Computed values

Calculations on the potassium indium oxide KIn₂O₃ (I4/mmm) with r2SCAN yield a dimensionless Fröhlich parameter α (electrons) of 1.48, an electron Fröhlich polaron binding energy E_pol of 76.2 meV, a phonon-renormalised electron mass (Fröhlich polaron) of 0.429 mₑ, a mean longitudinal optical phonon energy ħω_LO of 50 meV and a high-frequency dielectric constant ε∞ used in the polaron model of 3.86.